First-principles data

SevenNet-l3i5 (machine-learned potential) run on PdRuMn6N2 (P4/mmm) finished: cell volume V = 117.5 Å³, number of formula units Z = 1
HSEsol run on vanadium diantimonide (I4/mcm) finished: cell volume V = 228.4 Å³, number of formula units Z = 4
DFT (r2SCAN) run on RbFeF3 (C2/m) finished: cell volume V (Z = 8) = 604.0 Å³
PET-OMat-S (machine-learned potential) run on Rb2KBiF6 (Fm-3m) finished: cell volume V (40 atoms) = 897.7 Å³
MACE-MPA-0 (machine-learned potential) run on Sn2Al3PtSr3 (P-62m) finished: cell volume V = 231.4 Å³, number of formula units Z = 1
DFT (r2SCAN) run on Si5C (I-4m2) finished: cell volume V (Z = 2) = 197.5 Å³
DFT (r2SCAN) run on VLi3S3Se (R3m) (remark: doubtful: two programs disagree under PBEsol) finished: cell volume V (hexagonal axes) = 638.3 Å³, number of atoms in the cell = 24
DFT (PBEsol) run on Co3NbGe2 (P4/mmm) finished: cell volume V = 73.96 Å³, number of atoms in the cell = 6